Computed values

1. ZrSeS<sub>2</sub>(101) surface (P2<sub>1</sub>/m), top layer S, then Se, from the bulk band edges: r2SCAN+rVV10 surface ionization energy 5.48 eV
2. In<sub>3</sub>AsS<sub>3</sub>(010) surface (Cm): r2SCAN+rVV10 surface ionization energy 5.88 eV
3. LiMgCl<sub>2</sub>Br(100) surface (P2<sub>1</sub>/m), film thickness 12.5 Å: AM05 surface ionization energy 7.10 eV
4. RbTlI2 (R3m), (11-20) surface, 7.4 Å film: HSE06 surface ionization energy 5.55 eV
5. In<sub>2</sub>SeS<sub>2</sub>(100) surface (I4<sub>1</sub>md), top layer a half layer of S, then In, from the bulk band edges: HSE06 surface ionization energy 6.41 eV
6. Ca<sub>2</sub>TeO<sub>5</sub>(11-2) surface (C2/c), top layer O, then 2 O, from the bulk band edges: r²SCAN surface ionization energy 6.93 eV
7. B (Pnnm), (011) surface, ending in B over B, B and B, from the bulk band edges: r²SCAN surface ionization energy 5.10 eV
8. Sr<sub>2</sub>InAlS<sub>5</sub>(100) surface (Cmc2<sub>1</sub>), top layer Sr<sub>2</sub>InAlS<sub>5</sub>, then Sr<sub>2</sub>InAlS<sub>5</sub>, from the bulk band edges: r²SCAN surface ionization energy 5.53 eV
9. FeMo<sub>2</sub>S<sub>4</sub>(10-1) surface (C2/c), top layer 2 S, then S, from the bulk band edges: HSE06 surface ionization energy 5.11 eV
10. SrMg<sub>2</sub>Bi<sub>2</sub>(10-10) surface (P-3m1), top layer a half layer of Sr, then MgBi, from the bulk band edges: HSE06 surface ionization energy 3.18 eV
11. silver bismuth tungstate (AgBiW<sub>2</sub>O<sub>8</sub>) (I-4), (112) slab, top layer O, then O, from the bulk band edges: r²SCAN surface ionization energy 7.00 eV
12. ScBiTe<sub>3</sub>, neutral antisite Sc on the Bi sublattice in a sheet, 35-atom host supercell: r²SCAN (remark: doubtful) ionization potential 6.25 eV
13. CsLaSe<sub>2</sub>(10-14) surface (R-3m): r²SCAN surface ionization energy 4.53 eV
14. yttrium sesquitelluride (Y<sub>2</sub>Te<sub>3</sub>) (Immm), (011) slab: r2SCAN+rVV10 surface ionization energy 5.58 eV
15. Cd4OS3 (I-42m), (102) surface: r²SCAN surface ionization energy 6.17 eV
16. lead aluminate (PbAl<sub>2</sub>O<sub>4</sub>) (Ama2), (100) slab, top layer a half layer of PbO, then AlO, from the bulk band edges: r²SCAN surface ionization energy 7.09 eV
17. Ca<sub>5</sub>Sn<sub>2</sub>As<sub>6</sub>(100) surface (Pbam), top layer a half layer of Ca, then As, from the bulk band edges: HSE06 surface ionization energy 3.35 eV
18. PrGaTe<sub>2</sub>(011) surface (P2<sub>1</sub>/m): r2SCAN+rVV10 (remark: 4f levels left out) surface ionization energy 4.79 eV
19. Zr<sub>2</sub>Ni<sub>2</sub>GaBi(112) surface (I-42d), top layer Zr, then Zr and 2 Ni, from the bulk band edges: r²SCAN surface ionization energy 3.53 eV
20. Sr<sub>6</sub>Sc<sub>2</sub>Al<sub>4</sub>O<sub>15</sub>(100) surface (C2), top layer O, then O and SrScO, from the bulk band edges: HSE06 surface ionization energy 7.03 eV
21. huntite-type YSc<sub>3</sub>(BO<sub>3</sub>)<sub>4</sub>(11-23) surface, top layer a half layer of O, then a half layer of Sc, B, 2 O, 2 O (out of 3 O), a half layer of B, Sc, 2 O, 2 O and B, from the bulk band edges: HSE06 surface ionization energy 7.88 eV
22. γ-TeO2 (P212121), (011) surface, ending in Te over 2 O, from the bulk band edges: r²SCAN surface ionization energy 6.47 eV
23. Ba2PN3 (Cmcm), (110) surface, 10.9 Å film: TASK surface ionization energy 1.85 eV
24. niobia (Nb<sub>2</sub>O<sub>5</sub>) (P1), (010) slab, top layer O (out of NbO), then Nb (out of NbO<sub>2</sub>), 2 O (out of NbO<sub>2</sub>), Nb (out of NbO) and 2 O, from the bulk band edges: HSE06 surface ionization energy 6.94 eV [observed: Nb2O5 (phase not stated): surface ionisation energy = 7.79 eV]
25. Pb<sub>2</sub>RuBiO<sub>6</sub>, slab model of the (001) surface, ~8 Å thick, indexed on the ordered crystal's axes, outermost Pb replaced by Sr: r²SCAN ionization potential 3.24 eV
26. Ag<sub>3</sub>VSe<sub>3</sub>S(02-21) surface (R3m), top layer V, then S, from the bulk band edges: r2SCAN+rVV10 surface ionization energy 4.91 eV
27. Be(H2PO2)2 (P41212), (001) surface, ending in H over P, from the bulk band edges: HSE06 surface ionization energy 7.20 eV
28. RbPSe<sub>6</sub>(110) surface (Pca2<sub>1</sub>), top layer RbSe, then 2 Se, from the bulk band edges: r2SCAN+rVV10 surface ionization energy 5.38 eV
29. MnSn(BO<sub>3</sub>)<sub>2</sub>(01-12) surface (R-3): r2SCAN+U surface ionization energy 7.00 eV
30. Ca2FeO3Cl (P4/nmm), (102) surface, ending in O over Fe, Ca, O and O, from the bulk band edges: HSE06 surface ionization energy 5.41 eV
31. CaFe2Si4O12 (C2), (11-1) surface, ending in Ca0.5O (out of CaO) over Si, from the bulk band edges: HSE06 surface ionization energy 8.21 eV
32. zinc blende boron monoarsenide(110) surface, top layer BAs, then BAs, from the bulk band edges: r²SCAN surface ionization energy 5.20 eV